Calculated properties

crystal; symmetry; system; theory; remark; result
CuAsF7; Imma; -; r2SCAN; -; "nearest neighbours (As–F) 1.70 Å; nearest neighbours (Cu–F) 1.84 Å"
Eu2CsI5; P21/c; -; r²SCAN+rVV10; -; "shear modulus 10.9 GPa; Young's modulus 27.9 GPa; Poisson ratio 0.28; density 5.50 g/cm³; hydrostatic bulk modulus 20.6 GPa; universal anisotropy index 0.16"
La2TiVN5; Cmc21; -; r2SCAN; -; "field gradient Vzz (Ti) 4.42 ×10²¹ V/m²; field gradient's asymmetry (Ti) 0.80; quadrupole coupling size (Ti) 26.4 MHz; highest NQR line (Ti) 5.28 MHz; field gradient Vzz (V) -4.28 ×10²¹ V/m²; field gradient's asymmetry (V) 0.80"
C15 Co2Hf; -; -; r2SCAN; -; "vibrational free energy (50 K) 33 meV/atom; vibrational free energy (100 K) 30 meV/atom; vibrational free energy (200 K) 12 meV/atom; vibrational free energy (298 K) -16 meV/atom; vibrational free energy (600 K) -145 meV/atom; vibrational free energy (1000 K) -375 meV/atom"
Ca2BN; C2/m; -; r²SCAN+rVV10; -; "plasma frequency 2.85 eV; rms Fermi velocity 4.66 ×10⁵ m/s; resistivity times mean free path 29.5 ×10⁻¹⁶ Ω m²; lowest plasma frequency 1.94 eV; highest plasma frequency 3.34 eV; resistivity times mean free path along best axis 22.4 ×10⁻¹⁶ Ω m²"
CuBC4N4 (copper(I) tetracyanoborate); P-43m; -; r2SCAN; -; bulk modulus 68 GPa
TiAlYO5; Pbam; electrons as charge carriers; r²SCAN with spin–orbit coupling; -; "highest power factor over relaxation time (300 K) 5.6 ×10¹⁰ W/(m K² s); highest power factor over relaxation time (600 K) 11 ×10¹⁰ W/(m K² s); highest power factor over relaxation time (900 K) 13 ×10¹⁰ W/(m K² s)"
Y2C(10-14)/GaSb(110) junction; -; -; r²SCAN+rVV10; this method failed a lab check: work of separation; work of separation 1.54 J/m²
PbTl3Li4; I4/mmm; -; r²SCAN, intrinsic part, bands filled at 300 K; -; "spin Hall conductivity in r2SCAN with the spin along its own flow 21 ħ/e S/cm; spin Hall conductivity in r2SCAN 263 ħ/e S/cm"
In4PtRhY2; Amm2; -; r2SCAN; -; "elastic constant (C44) 30.0 GPa; elastic constant (C55) 50.8 GPa; elastic constant (C66) 74.7 GPa"
Nb3MnTe6; P6322; -; r²SCAN+rVV10; -; "nearest neighbours (Mn–Te) 2.79 Å; nearest neighbours (Nb–Te) 2.79 Å"
InSbS3; Cmc21; -; HSE06+D3(BJ); -; energy of formation -0.55 eV/atom
NaH2I; Pmmn; -; r2SCAN; doubtful: two programs disagree under PBEsol; volume 26.5 Å³/atom
AgAu2AsS4; I-42m; -; HLE17; doubtful: the gap is so narrow that the bands may be crossed or inverted; calculated smallest direct gap 0.023 eV
HgTiO3; R-3c; -; DD-RSH-CAM with spin-orbit coupling; -; calculated band gap 3.04 eV
Ru2Ir; Cmcm; (001) surface; RPBE; -; adsorption energy of whole N2 in RPBE -0.37 eV
ScN3H9Cl3; P-1; -; HSE06; -; calculated band gap 5.79 eV
Ca2InAlO5; Cmc21; -; r2SCAN; signs depend on the cell's orientation; "ions' part of the Pockels coefficient (r33) 1.67 pm/V; ions' part of the Pockels coefficient (r13) 0.41 pm/V; ions' part of the Pockels coefficient (r23) 0.22 pm/V; ions' part of the Pockels coefficient (r42) 0.24 pm/V; ions' part of the Pockels coefficient (r51) -0.23 pm/V"
In5Al3P4Sb4; R3m; -; r²SCAN+D3(BJ)-ATM+SOC; doubtful: the gap is so narrow that the bands may be crossed or inverted; calculated smallest direct gap 0.068 eV
HgCu2SiTe3Se; Cm; -; r²SCAN+rVV10; -; states at Fermi level with spin-orbit coupling 0.002 per eV per atom
Sb5Se; Imm2; -; r²SCAN+rVV10; -; "elastic constant (C44) 11.3 GPa; elastic constant (C55) 11.5 GPa; elastic constant (C66) 28.4 GPa"
Cu2ZnSiS4 (copper zinc silicon sulfide); Pmn21; Cu_i diffusion, ion charge: 1, path: the easiest; HSE06 on a learned potential's paths; -; migration barrier 0.15 eV
BaNiIrAs2; I-4m2; -; r2SCAN; -; "electrons per atom (filled shells, As 4s) 1.7; band centre from the Fermi level (filled shells, As 4s) -11.90 eV; electrons per atom (filled shells, As 4p) 4.0; band centre from the Fermi level (filled shells, As 4p) -4.23 eV"
Mg3In2Bi; P4/mmm; -; r2SCAN; -; "quadrupole coupling size (Bi) 330 MHz; highest NQR line (Bi) 55.0 MHz"
W2CuBiO8; P-1; -; r²SCAN with spin–orbit coupling; "The undoped crystal's own electrons and holes change the coefficient by 10 μV/K or more up to 10¹⁸ per cm³ at 600 K and up to 10¹⁹ at 900 K, and the second set's often at heavier doping and lower temperature too. Those values, of which some even have their sign reversed, hang on the gap, and on giving electrons and holes the same relaxation time. r2SCAN usually makes a gap too narrow. HSE06 gives these bands a gap of 1.81 eV; The holes are so heavy that they may hop rather than move in bands, which the calculation assumes"; "undoped Seebeck coefficient with scattering by density of states (600 K) -764 μV/K; undoped Seebeck coefficient with scattering by density of states (900 K) -516 μV/K"
C10H8O2; P21; -; r²SCAN+rVV10; -; calculated band gap 3.00 eV
ordered BaSn0.5Ge0.5; Amm2; +2.25% biaxial strain in the (001) plane, other dimensions held; r2SCAN; -; lowest optical phonon at the zone centre (negative if imaginary) 62.75 cm⁻¹
GaN (gallium nitride); -; Be–Be complex (Be_Ga–Be_Ga); HSE06; -; "binding energy (positive if they attract) (Fermi level at mid-gap) -0.54 eV; binding energy (positive if they attract) (Fermi level at the conduction band's bottom) -0.54 eV; binding energy (positive if they attract) (between neutral defects) 0.43 eV"
Bi3SbSe2Te4; Pm; -2% biaxial strain in the (010) plane; rev-vdW-DF2; -; volume 31.5 Å³/atom
VTa2Mg2O8; C2/c; at 300 K; r²SCAN+U; -; "lattice thermal conductivity (a) 4.8 W/(m K); lattice thermal conductivity (b) 5.5 W/(m K); lattice thermal conductivity (c) 6.8 W/(m K)"
CaZnBi; C2/m; -; r²SCAN+rVV10; -; "mean Bader charge (Ca) 1.38 e; mean Bader charge (Zn) -0.15 e; mean Bader charge (Bi) -1.23 e"
Cd2Hg2Se3Te; Pm; -; SG4; -; lowest optical phonon at the zone centre (negative if imaginary) 20.42 cm⁻¹